r²SCAN+DMFT at 600 K with J = 0.2 eV and a fixed double counting run on Mn3Co4Al (I4/mmm, tetragonal), j: 0.2, double counting: fixed, bands: r2scan, kelvin: 600 (remark: with mostly assumed scattering) finished: paramagnet's electronic thermal conductivity at 600 K by DMFT = 23.8 W/(m K)